DFT results

| Compound | Space group | Method | Result |
|---|---|---|---|
| NiAu7 | Fm-3m, #225 | HSE | unit cell volume 536.1 Å³; number of formula units Z 4 |
| Ba2GeSe4 | P21/m, #11 | r²SCAN | unit cell volume 442.1 Å³; number of formula units Z 2; volume per atom 31.58 Å³ |
| ZnTa3S6 | P21/m, #11 | GGA-PBEsol | unit cell volume (20 atoms) 370.8 Å³ |
| BaVC | P4/nmm, #129 | r²SCAN | unit cell volume (78 atoms) 2118 Å³ |
| K2SrNiN6O12 | Fm-3, #202 | r²SCAN | unit cell volume 1134 Å³; number of formula units Z 4; volume per atom 12.88 Å³ |
| MgLaGa2Al | I-4m2 | MACE-MPA-0 (machine-learned potential) | unit cell volume (10 atoms) 215.9 Å³; volume per atom 21.59 Å³ |
| Mg4GaIn5 | P4/mmm, #123 | SevenNet-0 (machine-learned potential) | unit cell volume 237.3 Å³; number of formula units Z 1; volume per atom 23.73 Å³ |
| GaAl2As2Sb | Imm2, #44 | BEEF-vdW | unit cell volume (12 atoms) 310.6 Å³ |
| Cs2KNp2O7 | P-1 | r²SCAN+U | unit cell volume 445.0 Å³; number of formula units Z 2 |
| cubic trivanadium silicide | - | r²SCAN | unit cell volume 102.3 Å³; number of formula units Z 2 |
| Hg7Cu | I4/mmm, #139 | vdW-DF3-opt2 | unit cell volume (Z = 2) 361.9 Å³ |
| cobalt tetrafluoride | P21/c, #14 | r²SCAN+U | unit cell volume 122.8 Å³; number of atoms in the cell 10 |
| SnFBr | P4/nmm, #129 | PET-OMAD-S (machine-learned potential) | unit cell volume (Z = 2) 125.1 Å³; volume per atom 20.85 Å³ |
| LaPtAl3 | I4mm, #107 | r²SCAN | unit cell volume 204.1 Å³; number of formula units Z 2 |
| CaLaNi4 | P63mc, #186 | r²SCAN | unit cell volume (12 atoms) 189.1 Å³; volume per atom 15.76 Å³ |
| BaHfSe3 | Cmcm | r²SCAN+rVV10 | unit cell volume (20 atoms) 584.2 Å³; volume per atom 29.21 Å³ |
| Cs5NaSe3 | Amm2, #38 | r²SCAN+rVV10 | unit cell volume (18 atoms) 699.3 Å³ |
| Ta2W | P4/nmm, #129 | EAM (force field) | unit cell volume (Z = 2) 102.9 Å³ |
| LaBiTe | Pnma, #62 | r²SCAN | unit cell volume 400.0 Å³; number of atoms in the cell 12; volume per atom 33.33 Å³ |
| antimony trifluoride | Ama2, #40 | r²SCANh | unit cell volume 262.4 Å³; number of formula units Z 4 |
| CdZn2P2 | P-42m | SevenNet-0 (machine-learned potential) | unit cell volume 206.4 Å³; number of formula units Z 2; volume per atom 20.64 Å³ |
| Hg4Ag3 | I4/mmm | PET-OMAD-S (machine-learned potential) | unit cell volume 268.4 Å³; number of atoms in the cell 14; volume per atom 19.17 Å³ |
| NaFe4S4 | Cmmm, #65 | r²SCAN+rVV10 | unit cell volume 351.2 Å³; number of atoms in the cell 18; volume per atom 19.51 Å³ |
| Cs2SnSe3 | C2/m, #12 | r²SCAN | unit cell volume (Z = 4) 988.3 Å³ |
| L12 YIn3 | - | DFT-LDA | unit cell volume (4 atoms) 91.97 Å³ |
| potassium hexahydridoplatinate | Fm-3m, #225 | vdW-DF | unit cell volume 564.9 Å³; number of atoms in the cell 36 |
| CaRh3CuZn | P-6m2 | r²SCAN | unit cell volume (6 atoms) 98.58 Å³ |
| InAsTe3 | C2/m, #12 | r²SCAN+rVV10 | unit cell volume (20 atoms) 603.4 Å³ |
| CaF2-type platinum dialuminide | - | GGA-PBEsol | unit cell volume (12 atoms) 208.0 Å³ |
| SnGe4Te5 | C2/m, #12 | SevenNet-l3i5 (machine-learned potential) | unit cell volume (20 atoms) 566.4 Å³ |
| GeSi2O2 | P2 | r²SCAN | unit cell volume (Z = 15) 1261 Å³; volume per atom 16.81 Å³ |
| NaIr5P3 | P4/nmm, #129 | r²SCAN | unit cell volume (18 atoms) 276.3 Å³; volume per atom 15.35 Å³ |